Simulation summary

Q: What does PET-OMAD-S (machine-learned potential) give for intermetallic TlBi (I4/m)?
A: The unit-cell volume (16 atoms) is 496.6 Å³.

Q: What does DFT-PBEsol give for Bi₃As₅Se₁₂ (Pm)?
A: The unit cell volume is 515.1 Å³ and the number of atoms in the cell is 20.

Task: estimate the AM05 result for SnSi₃O₈ (P3m1).
Answer: cell volume V 239.9 Å³ and number of atoms in the cell 12

Task: estimate the DFT (r2SCAN) result for Sc₂Mg₆N (scandium magnesium nitride) (R3̄m).
Answer: volume of the unit cell (hexagonal axes, 27 atoms) 551.3 Å³

Q: What does DFT (r2SCAN) give for Na₄Cd₃MoO₈ (sodium cadmium molybdenum oxide) (R3̄m)?
A: The volume of the conventional unit cell (hexagonal axes, Z = 3) is 604.3 Å³.

Q: What does PET-OMAD-S (machine-learned potential) give for pyrochlore Lu₂Pt₂O₇?
A: The volume of the conventional unit cell (88 atoms) is 1013 Å³ and the volume per atom is 11.52 Å³.

Q: What does DFT-PBEsol give for TaN (P-62m)?
A: The unit cell volume is 67.27 Å³ and the number of atoms in the cell is 6.

Task: estimate the B3PW91 result for stannite Ag₂ZnGeSe₄.
Answer: cell volume V (16 atoms) 405.0 Å³ and volume per atom 25.32 Å³